First-principles data

TiV4Ga [Cmmm] / r2SCAN / average partial charge on titanium by Bader partitioning 0.89 e / average partial charge on vanadium by Bader partitioning 0.05 e / average partial charge on gallium by Bader partitioning -1.07 e
CsCr5Se8 [C2/m] / r2SCAN / average partial charge on cesium by Bader partitioning 0.81 e / average partial charge on chromium by Bader partitioning 1.26 e / average partial charge on selenium by Bader partitioning -0.89 e
Sc$_6$Ru$_2$Al [Immm] / r2SCAN / average partial charge on scandium by Bader partitioning 1.24 e / average partial charge on ruthenium by Bader partitioning -2.72 e / average partial charge on aluminum by Bader partitioning -1.97 e
Y$_2$TaPt$_4$Si$_3$ [P$\bar{4}$m2] / r2SCAN / average partial charge on yttrium by Bader partitioning 1.82 e / average partial charge on tantalum by Bader partitioning 1.41 e / average partial charge on platinum by Bader partitioning -1.75 e / average partial charge on silicon by Bader partitioning 0.65 e
CsMg$_4$AsP$_2$ [P4/mmm] / r2SCAN+rVV10 / average partial charge on cesium by Bader partitioning 0.78 e / average partial charge on magnesium by Bader partitioning 1.60 e / average partial charge on arsenic by Bader partitioning -2.54 e / average partial charge on phosphorus by Bader partitioning -2.31 e
Au$_2$AgGe [P4/mmm] / r2SCAN / average partial charge on gold by Bader partitioning -0.34 e / average partial charge on silver by Bader partitioning 0.23 e / average partial charge on germanium by Bader partitioning 0.45 e
CeFeSiN [P4/nmm] / r2SCAN / average partial charge on cerium by Bader partitioning 1.74 e / average partial charge on iron by Bader partitioning -0.02 e / average partial charge on silicon by Bader partitioning 0.31 e / average partial charge on nitrogen by Bader partitioning -2.03 e
Rb3K2NpO6 [C2/m] / r2SCAN / average partial charge on rubidium by Bader partitioning 0.83 e / average partial charge on potassium by Bader partitioning 0.83 e / average partial charge on neptunium by Bader partitioning 2.86 e / average partial charge on oxygen by Bader partitioning -1.17 e